Within DFT-r2SCAN, lithium copper plutonium sulfide (Li₂Cu₂PuS₄) in #12 is found to have a hole mass (along b) of 0.59 m_e, a hole mass (at 10° from [10−1]) of 2.6 m_e and a hole mass (at 28° from the normal to the bc plane) of 8.7 m_e.

Ni3V2Se8 in Pbam was studied in DFT-r2SCAN, where its hole mass (along a) equals 1.4 m_e, its hole mass (along b) equals 1.8 m_e and its hole mass (along c) equals 2.6 m_e.

Within DFT-r2SCAN, rubidium sodium molybdenum oxide (RbNaMo₃O₁₀) in #62 is found to have a hole mass (along b) of 3.1 m_e, a hole mass (along c) of 24 m_e and a hole mass (along a) of 43 m_e.

Within r²SCAN+rVV10, C₁₈H₁₃Cl₂N₃OS in #2 is found to have a hole mass (at 21° from [101]) of 14 m_e.